Simulation summary

Task: estimate the r2SCAN meta-GGA result for Pt₂MgLaGe₂ (P3̄m1).
Answer: unscreened plasma energy of free electrons 5.12 eV, least unscreened plasma energy over polarisations 3.70 eV, lowest plasmon 14.96 eV, sunlight absorbed by an opaque piece 46 %, daylight through a 10 nm film 37 % and width of hyperbolic range 0.00 eV

Task: estimate the r2SCAN+rVV10 result for GaEu₃Na₃Sb₄ (P6₃mc).
Answer: field gradient Vzz (Na) -0.98 ×10²¹ V/m², field gradient's asymmetry (Na) 0.66, quadrupole coupling size (Na) 2.46 MHz, highest NQR line (Na) 1.32 MHz, field gradient Vzz (Eu) 4.31 ×10²¹ V/m² and field gradient's asymmetry (Eu) 0.76

Task: estimate the r2SCAN meta-GGA result for ordered In₀.₂Al₀.₈Sb (Cm) (constrained to the GaAl₄Sb₅ lattice).
Answer: lowest optical phonon at the zone centre (negative if imaginary) 43.55 cm⁻¹, mean electronic relative permittivity 10.62 and long-wavelength refractive index (mean over directions) 3.259

Task: estimate the r2SCAN meta-GGA result for Mg2Cu3 (Cmce).
Answer: volume 16 Å³/atom

Task: estimate the r2SCAN meta-GGA result for AlScGe₂ (I4/mmm).
Answer: permittivity at 633 nm (ε1) 2.9 and permittivity at 633 nm (ε2) 32

Task: estimate the r2SCAN meta-GGA result for CaAgF3 (Pnma).
Answer: electron density of states mass 0.55 m_e, effective density of conduction states at 300 K 1e+19 per cm³, distance to the next conduction band 1.83 eV, hole mass 9.8 m_e, hole density of states mass 15 m_e and effective density of valence states at 300 K 1.5e+21 per cm³

Task: estimate the r2SCAN meta-GGA result for PtMo₂Hf₃ (P3̄m1).
Answer: volume 18 Å³/atom

Q: What does r2SCAN0 give for ZnSeO₃ (Pbca)?
A: The theoretical least direct gap is 6.96 eV.